Task: estimate the r2SCAN result for monoclinic Ge(SeO3)2 (P21/c, No. 14).
Answer: isochoric heat capacity (50 K) 24.3 J/(mol K), isochoric heat capacity (100 K) 64.8 J/(mol K), isochoric heat capacity (200 K) 125.1 J/(mol K), isochoric heat capacity (298 K) 161.1 J/(mol K), isochoric heat capacity (600 K) 203.4 J/(mol K) and isochoric heat capacity (1000 K) 216.0 J/(mol K)